| Crystal | Space group | System | Theory | Result |
|---|---|---|---|---|
| Ag3Bi3AlS8 (silver bismuth aluminum sulfide) | R-3m | - | r2SCAN meta-GGA | real part of the relative permittivity at 633 nm 17; ε″(633 nm) 4.3 |
| tetragonal BaTiO3 (100) on a monoclinic Ca3WO6 (001) substrate | - | - | r²SCAN+rVV10 with HSE06 band edges | hole barrier from BaTiO3 into Ca3WO6 0.636 eV; electron barrier from Ca3WO6 into BaTiO3 -0.699 eV |
| U5Re3C8 (uranium rhenium carbide) | P4/mbm | - | r2SCAN meta-GGA | average QTAIM charge of U 1.87 e; average QTAIM charge of Re 0.93 e; average QTAIM charge of C -1.52 e |
| KNi2CoO6 (potassium nickel cobalt oxide) | C2/m | temperature: 300 | r²SCAN+U | c-axis lattice thermal conductivity at 300 K from the Boltzmann transport equation with r2SCAN+U 5.60 W/(m K) |
| LaNiSb2 (lanthanum nickel antimonide) | P4/nmm | - | r2SCAN meta-GGA | density of states at the Fermi energy 0.66 per eV per atom |
| Ag2ZnCl4 (silver zinc chloride) | I-42m | - | HISS+SOC | C13 13.15 GPa; C33 17.30 GPa; C44 5.51 GPa; Poisson's ratio (Voigt–Reuss–Hill average) 0.384; aggregate compressional wave velocity VP 2.301 km s⁻¹; polycrystalline transverse sound velocity 0.999 km s⁻¹ |
| Y-Sc-Zn compound YSc2Zn9 | R-3m | - | r2SCAN meta-GGA | unscreened intraband plasma energy 4.68 eV; smallest eigenvalue of the unscreened plasma frequency tensor 4.44 eV; lowest volume plasmon energy Ep 13.69 eV; negative of the ratio of the real to the imaginary part of the permittivity at 633 nm 0.22; solar energy absorption of an opaque layer 39 %; luminous transmittance T_lum for a 10 nm thin film 33 % |
| Ca3Ga2N4 | C2/c | - | GW (G₀W₀@r²SCAN) | calculated direct band gap 3.42 eV; quasiparticle residue at the top of the valence band 0.77; Z factor at the conduction band edge 0.81; calculated band gap including spin-orbit coupling 3.42 eV; calculated minimum direct band gap with spin-orbit coupling 3.42 eV |
| Ag2CdS3SeSn | Cm | - | r²SCAN+rVV10 | first-neighbor distance r(Sn–S) 2.42 angstrom; first-neighbor distance r(Ag–S) 2.51 angstrom; first-neighbor distance r(Sn–Se) 2.54 angstrom; first-neighbor distance r(Cd–S) 2.55 angstrom |
| GeHfIr2Li2SiTi | R3m | - | r2SCAN meta-GGA | mean atomic volume 14.2 Å3/atom |
| lithium tetrabromogallate (LiGaBr4) | P2_1/c | electrons | HSE06 + SOC | Seebeck coefficient (1e+18 cm⁻³ doping, 600 K) -506 μV K⁻¹; Seebeck coefficient (1e+19 cm⁻³ doping, 600 K) -310 μV K⁻¹; Seebeck coefficient (1e+20 cm⁻³ doping, 600 K) -136 μV K⁻¹; Seebeck coefficient (1e+21 cm⁻³ doping, 600 K) -59 μV K⁻¹ |
| YInS3 | P21/m | holes | HSE06 + SOC | maximum power factor per unit relaxation time (PF/τ) at 300 K 8.4 ×10¹⁰ W/(m K² s); maximum power factor per unit relaxation time (PF/τ) at 600 K 15 ×10¹⁰ W/(m K² s) |
| Tl3MnSc3S8 (thallium manganese scandium sulfide) | R-3m | - | r2SCAN meta-GGA | mean atomic volume 23.9 Å3/atom |
| SrC4H4O6·H2O | P2_1 | - | diffusion Monte Carlo on cohesion (with LDA's fixed nodes, against r²SCAN+rVV10) | cohesive energy correction ΔE_coh from diffusion quantum Monte Carlo -0.08 eV per atom |
| Pd-Au-Zn compound PdAu2Zn2 | R-3m | P = 1.5 GPa | HSE06 hybrid DFT | frequency of the lowest Γ-point optical mode (negative values denote imaginary frequencies) 95.28 cm-1 |
| Hf-Pd compound HfPd2 | P6_222 | - | r²SCAN+rVV10 | magnetic moment 0.00 μB per atom |